Calculated properties

RuPd (space group #129) by DFT (r2SCAN) -> Drude plasma frequency 7.19 eV, r.m.s. Fermi speed 5.30 ×10⁵ m/s, ρ·λ 5.30 ×10⁻¹⁶ Ω m², plasma frequency along the direction where it is lowest 5.04 eV, maximum plasma frequency 8.05 eV, ρλ product along the best axis 4.19 ×10⁻¹⁶ Ω m²
Ti₃VC₂ (space group #74) by DFT (r2SCAN) -> Drude plasma frequency 2.94 eV, r.m.s. Fermi speed 2.90 ×10⁵ m/s, ρ·λ 17.4 ×10⁻¹⁶ Ω m², plasma frequency along the direction where it is lowest 2.82 eV, maximum plasma frequency 3.08 eV, ρλ product along the best axis 16.4 ×10⁻¹⁶ Ω m²